Calculated properties

With DFT (PBEsol), we obtain for Al2Co9Ga (space group No. 71) an average distance from Ga to its 8 nearest neighbors of 2.420 Å.